{"compound": "monoclinic In₂Mo₂O₇(SeO₃)₂·H₂O", "space_group": "C2/c", "method": "r²SCAN", "quadrupole coupling size (Mo) [MHz]": 6.31, "highest NQR line (Mo) [MHz]": 1.70, "field gradient Vzz (H) [×10²¹ V/m²]": 3.46, "field gradient's asymmetry (H)": 0.10, "quadrupole coupling size (H) [MHz]": 0.239, "highest NQR line (H) [MHz]": 0.186}
{"compound": "ScNbCu", "space_group": "P4/nmm", "method": "r²SCAN", "quadrupole coupling size (Nb) [MHz]": 48.5, "highest NQR line (Nb) [MHz]": 8.08, "field gradient Vzz (Cu) [×10²¹ V/m²]": -0.57, "field gradient's asymmetry (Cu)": 0.00, "quadrupole coupling size (Cu) [MHz]": 3.04, "highest NQR line (Cu) [MHz]": 1.52}
{"compound": "tetragonal Hf₂ZrZn", "space_group": "P4mm", "method": "r²SCAN", "quadrupole coupling size (Zn) [MHz]": 5.41, "highest NQR line (Zn) [MHz]": 1.62}
{"compound": "tetragonal Ba₃GaO₄F", "space_group": "I4/mcm", "method": "r²SCAN", "quadrupole coupling size (O) [MHz]": 2.95, "highest NQR line (O) [MHz]": 0.841, "field gradient Vzz (F) [×10²¹ V/m²]": 1.23, "field gradient's asymmetry (F)": 0.00}